Calculated properties

formula  space group  system  theory  remark  result
BaSrSn$_2$Sb  Imm2, orthorhombic  -  r2SCAN+rVV10  -  energy above the convex hull 106 meV per atom; atomization energy per atom 3.58 eV per atom; total DOS at the Fermi energy 0.36 per eV per atom; band-structure Sommerfeld coefficient γ$_{band}$ 4.25 mJ/(mol K²); mass per unit volume 5.41 g/cm3; formation energy E$_f$ calculated with spin–orbit coupling (SOC) -0.805 eV per atom
TiRhGa$_5$  P4/mmm, tetragonal  -  r²SCAN  -  energy above the convex hull 19 meV per atom; atomization energy per atom 3.93 eV per atom; total DOS at the Fermi energy 0.35 per eV per atom; band-structure Sommerfeld coefficient γ$_{band}$ 5.74 mJ/(mol K²); mass per unit volume 7.43 g/cm3
La$_{12}$Al$_7$Si  I4/mcm, tetragonal  -  r²SCAN  -  energy above the convex hull 34 meV per atom; atomization energy per atom 4.24 eV per atom; total DOS at the Fermi energy 0.81 per eV per atom; band-structure Sommerfeld coefficient γ$_{band}$ 38.2 mJ/(mol K²); mass per unit volume 5.13 g/cm3
SbAsTe$_3$  Pnma, orthorhombic  -  r2SCAN+rVV10  -  C$_V$ at 50 K 68.0 J/(mol K); C$_V$ at 100 K 103.5 J/(mol K); C$_V$ at 200 K 118.5 J/(mol K); C$_V$ at 298 K 122.0 J/(mol K); C$_V$ at 600 K 124.0 J/(mol K); C$_V$ at 1000 K 124.5 J/(mol K)
NbW$_3$  P4/mmm, tetragonal  -  r²SCAN  -  S_298.15 126.44 J/(mol K)
Hf$_3$Zr$_6$Ti$_3$Fe$_2$Se$_4$  P31m, trigonal  at 6 GPa  PBEsol+DMFT  -  electronic specific heat coefficient 37.96 mJ/(mol K²)
TbAgTe$_2$  P$\bar{4}$2$_1$m, tetragonal  -  r2SCAN+rVV10  -  entropy of lattice vibrations at 50 K 40.4 J/(mol K); entropy of lattice vibrations at 100 K 90.8 J/(mol K); entropy of lattice vibrations at 200 K 154.0 J/(mol K); entropy of lattice vibrations at 298 K 192.4 J/(mol K); entropy of lattice vibrations at 600 K 261.6 J/(mol K); entropy of lattice vibrations at 1000 K 312.4 J/(mol K)
Ta$_2$Mo$_5$  C2/m, monoclinic  -  PBEsol+DMFT  -  electronic specific heat coefficient 9.058 mJ/(mol K²)
Hf2Pt2Co2ZnGa  P-4m2  at 1.5 GPa  PBEsol+DMFT  -  electronic specific heat coefficient 48.872 mJ/(mol K²)
NiSi(BO$_3$)$_2$  R$\bar{3}$, rhombohedral  -  r2SCAN+U  -  C$_V$ at 50 K 6 J/(mol K); C$_V$ at 100 K 32 J/(mol K); C$_V$ at 200 K 94 J/(mol K); C$_V$ at 298 K 139 J/(mol K); C$_V$ at 600 K 204 J/(mol K); C$_V$ at 1000 K 230 J/(mol K)
CuBe$_4$O$_5$  P4$_2$/mmc, tetragonal  -  harmonic phonons (r2SCAN+U, with PBEsol+U's Born charges)  -  r2SCAN+U harmonic constant-volume heat capacity at 298 K 140 J/(mol K)
Ta$_2$Ru  I4/mmm, tetragonal  -  PBEsol+DMFT  -  electronic specific heat coefficient 9.021 mJ/(mol K²)
glassy As$_5$Se$_{67}$Te$_{28}$  -  -  r2SCAN+rVV10  a learned potential made the glass  S$_{vib}$(300 K) 5.62 k_B per atom; zero-point vibrational energy 21.6 meV per atom
Ta$_6$NbW$_3$  P2$_1$/m, monoclinic  -  r²SCAN  -  energy above the convex hull 16 meV per atom; atomization energy per atom 7.86 eV per atom; total DOS at the Fermi energy 0.95 per eV per atom; band-structure Sommerfeld coefficient γ$_{band}$ 22.3 mJ/(mol K²); mass per unit volume 16.62 g/cm3; formation energy E$_f$ calculated with spin–orbit coupling (SOC) -0.053 eV per atom
Co$_3$Ge  P6$_3$/mmc, hexagonal  -  r²SCAN  -  energy above the convex hull 117 meV per atom; atomization energy per atom 4.45 eV per atom; total DOS at the Fermi energy 0.86 per eV per atom; band-structure Sommerfeld coefficient γ$_{band}$ 8.16 mJ/(mol K²); mass per unit volume 9.18 g/cm3
Sr$_2$Pt$_3$AlGe$_4$  P$\bar{4}$m2, tetragonal  -  r²SCAN  -  energy above the convex hull 75 meV per atom; atomization energy per atom 4.75 eV per atom; total DOS at the Fermi energy 0.36 per eV per atom; band-structure Sommerfeld coefficient γ$_{band}$ 8.6 mJ/(mol K²); mass per unit volume 9.05 g/cm3; formation energy E$_f$ calculated with spin–orbit coupling (SOC) -0.764 eV per atom
Sc$_4$Ta$_2$Ga$_3$C$_3$  C2/c, monoclinic  -  r²SCAN  -  energy above the convex hull 25 meV per atom; atomization energy per atom 6.01 eV per atom; total DOS at the Fermi energy 0.35 per eV per atom; band-structure Sommerfeld coefficient γ$_{band}$ 9.8 mJ/(mol K²); mass per unit volume 6.87 g/cm3; formation energy E$_f$ calculated with spin–orbit coupling (SOC) -0.731 eV per atom
Co4AgAl5  P4/mmm  -  PBEsol+DMFT  -  electronic specific heat coefficient 16.92 mJ/(mol K²)
RbCaBr$_3$  Pnma, orthorhombic  -  r2SCAN+rVV10  -  entropy of lattice vibrations at 50 K 54.0 J/(mol K); entropy of lattice vibrations at 100 K 115.0 J/(mol K); entropy of lattice vibrations at 200 K 192.5 J/(mol K); entropy of lattice vibrations at 298 K 240.0 J/(mol K); entropy of lattice vibrations at 600 K 326.0 J/(mol K); entropy of lattice vibrations at 1000 K 389.5 J/(mol K)
Zr$_2$VSe$_6$  R$\bar{3}$, rhombohedral  -  PBEsol+DMFT  -  electronic specific heat coefficient 52.002 mJ/(mol K²)
ZrCoC (10$\bar{1}$0)  P$\bar{6}$2m, hexagonal  15.4 Å film  PBEsol+DMFT  -  electronic specific heat coefficient 11.979 mJ/(mol K²)
SrZn$_2$O$_3$  Immm, orthorhombic  -  r²SCAN  -  entropy of lattice vibrations at 50 K 10.2 J/(mol K); entropy of lattice vibrations at 100 K 40.8 J/(mol K); entropy of lattice vibrations at 200 K 101.4 J/(mol K); entropy of lattice vibrations at 298 K 148.8 J/(mol K); entropy of lattice vibrations at 600 K 244.8 J/(mol K); entropy of lattice vibrations at 1000 K 319.2 J/(mol K)
La$_3$Au$_2$N  Cmcm, orthorhombic  -  r²SCAN  -  energy above the convex hull 24 meV per atom; atomization energy per atom 4.99 eV per atom; total DOS at the Fermi energy 0.59 per eV per atom; band-structure Sommerfeld coefficient γ$_{band}$ 8.40 mJ/(mol K²); mass per unit volume 8.72 g/cm3; formation energy E$_f$ calculated with spin–orbit coupling (SOC) -1.097 eV per atom
Gd3ZnAlS7  P63  -  r²SCAN  -  entropy of lattice vibrations at 50 K 43 J/(mol K); entropy of lattice vibrations at 100 K 126 J/(mol K); entropy of lattice vibrations at 200 K 269 J/(mol K); entropy of lattice vibrations at 298 K 372 J/(mol K); entropy of lattice vibrations at 600 K 570 J/(mol K); entropy of lattice vibrations at 1000 K 720 J/(mol K)